Computed values

orthorhombic Ca5MgGa6 [Immm, #71] / r2SCAN / worst-axis ρ_0λ 35.7 ×10⁻¹⁶ Ω m²
cubic Sr6ZrO8 [Fm-3m, #225], hole transport / r2SCAN with spin–orbit coupling / thermoelectric power at 900 K and a carrier density of 1e+18 cm⁻³ 890 μV/K / thermoelectric power at 900 K and a carrier density of 1e+19 cm⁻³ 692 μV/K / thermoelectric power at 900 K and a carrier density of 1e+20 cm⁻³ 494 μV/K / thermoelectric power at 900 K and a carrier density of 1e+21 cm⁻³ 297 μV/K
tetragonal indium monoxide [I4/mmm, #139] / r2SCAN / lowest optical phonon frequency at Γ (imaginary shown as negative) 136.2 cm^-1 / average lattice thermal conductivity at room temperature 24.20 W/(m K) / lattice thermal conductivity perpendicular to the c axis at room temperature 26.05 W/(m K) / c-axis κ_lat at room temperature 20.51 W/(m K) / direction-averaged lattice contribution to the thermal conductivity at room temperature with every element isotopically pure 24.24 W/(m K)
monoclinic C12H12CoS [C2, #5] / r2SCAN+rVV10 / elastic constant C11 18.7 GPa / elastic constant C12 9.6 GPa / elastic constant C13 9.9 GPa / elastic constant C22 16.3 GPa / elastic constant C23 8.0 GPa / elastic constant C33 23.5 GPa
triclinic ZnHgC4N4Se3S [P1, #1] / r2SCAN / lowest optical phonon frequency at Γ (imaginary shown as negative) 35.54 cm^-1
monoclinic In2P2O7 [P21/c, #14], hole transport / r2SCAN with spin–orbit coupling (remark: The holes are so heavy that they may hop rather than move in bands, which the calculation assumes) / thermoelectric power at room temperature and a carrier density of 1e+18 cm⁻³ 706 μV/K / thermoelectric power at room temperature and a carrier density of 1e+19 cm⁻³ 508 μV/K / thermoelectric power at room temperature and a carrier density of 1e+20 cm⁻³ 311 μV/K / thermoelectric power at room temperature and a carrier density of 1e+21 cm⁻³ 123 μV/K
monoclinic Cu3Sb(PO4)4 [Pm, #6] / r2SCAN / electron effective mass along [100] 1.2 m_0 / m_e* along b 26 m_0
monoclinic Cu3PSe3S [Cm, #8], S vacancy, growth conditions giving the lowest defect formation energy / r2SCAN with HSE06 band edges (remark: further charges may be stable) / defect formation energy at mid-gap 1.22 eV
orthorhombic PaCm2O6 [Immm, #71] / HSE06 / calculated single-spin-channel band gap 5.12 eV
La2Cu6P5 [I4/mmm] / r2SCAN / La 5d partial density of states at the Fermi level per eV per La atom 0.32 / La 4f partial density of states at the Fermi level per eV per La atom 0.11 / Cu 3d partial density of states at the Fermi level per eV per Cu atom 0.17 / P 3p partial density of states at the Fermi level per eV per P atom 0.47
(10-17)-oriented rhombohedral Ta2Cr2C3 surface [R-3m, #166] / r2SCAN (remark: on (10−17), O next to Ta, H to C and Ta) / r2SCAN activation energy for dissociation of adsorbed H2O 0.57 eV / r2SCAN transition-state energy for H2O dissociation -0.191 eV
hexagonal AuSn(10-11) grown on hexagonal PtSn(10-11), lattice match 2 / r2SCAN+rVV10 / work of separation 2.63 J/m² / shortest film–substrate distance 2.72 Å / V_CPD -0.459 eV
Ca4Ti3SnSi4O20 [P-1] / r2SCAN / Ti 3d electron count per atom (filled states) 1.9 / normalized first moment of the occupied Ti 3d projected density of states about the VBM -2.98 eV / Sn 5s electron count per atom (filled states) 0.6 / normalized first moment of the occupied Sn 5s projected density of states about the VBM -6.74 eV / Sn 5p electron count per atom (filled states) 0.9 / normalized first moment of the occupied Sn 5p projected density of states about the VBM -4.16 eV
triclinic C15H14N2OS2 [P-1, #2] / r2SCAN+rVV10 / energy above the convex hull 176 meV atom⁻¹ / E_coh 4.99 eV per atom / calculated density 1.44 g/cm³
tetragonal BaMgAgGe2 [I-4m2, #119] / r2SCAN / intraband plasma frequency Ω_p 4.0 eV / Fermi velocity v_F (rms) 0.74 ×10⁶ m/s / electron–phonon coupling-weighted log-average phonon energy ħω_log 13 meV / λ-weighted rms phonon frequency √⟨ω²⟩ 17 meV / λ⟨ω²⟩ 70 meV² / median phonon energy weighted by α²F(ω)/ω 13 meV
orthorhombic Ca6Rh2Pt [Immm, #71] / r2SCAN / mean ε2 over 800–2500 nm (interband only, no Drude term) 32
Hf5Rh6Au [Immm] / r2SCAN / interband contribution to ε_2 at 0.5 eV 53 / interband contribution to ε_2 at 0.75 eV 34 / interband contribution to ε_2 at 1 eV 26 / interband contribution to ε_2 at 1.25 eV 23 / interband contribution to ε_2 at 1.5 eV 21 / interband contribution to ε_2 at 2 eV 15
tetragonal Hf4Ge4Se3S [I4mm, #107] / r2SCAN / E_form -1.08 eV per atom
triclinic Sc(NH3)3Cl3 [P-1, #2] / r2SCAN+rVV10 / density of states effective mass for electrons 10 m_0 / 300 K effective density of conduction-band states N_C 8.2e+20 cm⁻³ / energy separation to the next conduction band 0.00 eV / hole effective mass 5.7 m_0 / density of states effective mass of holes 6.3 m_0 / valence-band effective DOS at room temperature 4e+20 cm⁻³
orthorhombic CuScSb2S5 [Cmc21, #36] / r2SCAN+rVV10 / energy above the convex hull 16 meV atom⁻¹ / E_coh 4.09 eV per atom / calculated density 4.29 g/cm³ / SOC-corrected formation energy -0.829 eV per atom
cubic HfSn [P213, #198] / r2SCAN / magnetic moment 0.00 μB per atom
tetragonal Be2GeSiN4 [I-4, #82] / r2SCAN+rVV10 / shear modulus 171 GPa / modulus of elasticity 409 GPa
monoclinic BiCu2Se3 [Cc, #9] / r2SCAN+rVV10 / N(E_F) with SOC 0.61 per eV per atom
monoclinic ScNi3As2 [C2/m, #12] / r2SCAN / volume 13.9 Å3/atom
NaPtPS4 [I4/mcm] / HSE12 / calculated electronic band gap 3.07 eV
rhombohedral Ba6P3N [R-3, #148] / r2SCAN+rVV10 / Ba 5p electron count per atom (filled states) 6.0 / normalized first moment of the occupied Ba 5p projected density of states about the VBM -12.92 eV / P 3p electron count per atom (filled states) 4.8 / normalized first moment of the occupied P 3p projected density of states about the VBM -0.83 eV / N 2p electron count per atom (filled states) 4.8 / normalized first moment of the occupied N 2p projected density of states about the VBM -0.53 eV
In3GaSe3S [R3m], at 1 GPa / rVV10 / lowest optical phonon frequency at Γ (imaginary shown as negative) 22.44 cm^-1
hexagonal GdPd2Al3 [P6/mmm, #191] / r2SCAN / elastic constant C11 199 GPa / elastic constant C12 69.7 GPa / elastic constant C13 78.1 GPa / elastic constant C33 249 GPa / elastic constant C44 68.2 GPa
monoclinic CaSbO2Br [P21/m, #11] / r2SCAN / E(VB) − E(VB−1) 0.67 eV
rhombohedral GdNi12B6 [R-3m, #166] / r2SCAN / volume 9.9 Å3/atom
hexagonal RbVBr3 [P63/mmc, #194] / r2SCAN+U+rVV10 / conduction-band effective mass parallel to the ab plane 3.8 m_0 / electron m* (∥ c) 9.9 m_0
RbAuF6 [R-3], electrons / r2SCAN with spin–orbit coupling (remark: The electrons are so heavy that they may hop rather than move in bands, which the calculation assumes) / thermoelectric power at 900 K and a carrier density of 1e+18 cm⁻³ -883 μV/K / thermoelectric power at 900 K and a carrier density of 1e+19 cm⁻³ -684 μV/K / thermoelectric power at 900 K and a carrier density of 1e+20 cm⁻³ -486 μV/K / thermoelectric power at 900 K and a carrier density of 1e+21 cm⁻³ -285 μV/K